Compound  Symmetry  Case  Theory  Remark  Result
CaMg5As4  P-3m1  -  GGA-PBEsol  doubtful  static dielectric constant ε_0 19.5
Au1 Ga4 Pt1  P4/mmm  -  r²SCAN  -  main component V_zz of the EFG tensor at Ga -3.14 ×10²¹ V/m²; EFG asymmetry (Ga) 0.91; magnitude of the Ga quadrupole coupling constant 13.0 MHz; highest pure quadrupole resonance frequency of gallium 7.34 MHz
O3 U1  Pm-3m  interstitial Li atom (Liᵢ), in equilibrium with the competing phases the host would decompose into  r2SCAN with HSE06 band edges  The perfect crystal gains by a distortion that a defect or a carrier set off in another calculation, so it is probably unstable at 0 K, and these numbers are for the undistorted form  defect formation energy E^f for a mid-gap Fermi level -0.33 eV
Cu3 Ni2  R-3m  -  r²SCAN  -  mean net atomic charge of Ni from Bader analysis -0.05 e; mean net atomic charge of Cu from Bader analysis 0.04 e